Simulation summary

r2SCAN+U gives MgV₄O₁₀ [P-1, No. 2] a mean Bader effective charge QB of Mg of 1.77 e, a mean Bader effective charge QB of V of 2.27 e and a mean Bader effective charge QB of O of -1.09 e.
r2SCAN meta-GGA predicts that Cd₇ZnSe₈ [P3m1, No. 156] has a direction-averaged hole mass mh (harmonic mean) of 0.288 m_0.
r2SCAN+rVV10 with HSE06 band edges predicts that F on Te's site in SnTe [Pnma] has an E(+/0) - E_VBM of 0.46 eV and an E_CBM - E(+/0) of 0.00 eV.
HSE06 hybrid DFT gives the (110) face of NiSeO₃ [Pnma, No. 62] (terminated by a half layer of Se₂O₂ over O, from the bulk band edges) a surface ionization potential (IP) of 7.42 eV.
r2SCAN+rVV10 gives Ag₂MnInSe₄ [I-4, No. 82] a magnetic moment on the manganese atom of 4.01 μB and a magnetic moment on the selenium atom of -0.07 μB.
r2SCAN+rVV10 predicts that C₁₈H₁₆Br₂N₄ [P2₁/c, No. 14] has a ΔE_hull of 326 meV per atom, a cohesive energy of 4.90 eV/atom and a volumetric mass density of 1.81 g/cm³.
r2SCAN + SOC predicts that C₁₂H₁₂Cl₂GaN [P2₁, No. 4] has a spin-splitting energy ΔE (VB) of 0.00 meV and a spin splitting ΔCB of 0.00 meV.
r2SCAN meta-GGA predicts that Sr₂Pt₇AlP₃ [I-4m2, No. 119] has a volumetric mass density of 12.22 g/cm³, an energy above the lowest-energy combination of other phases of 7 meV per atom, a cohesive energy of 5.36 eV/atom and an electronic density of states at the Fermi level N(EF) of 0.33 per eV per atom.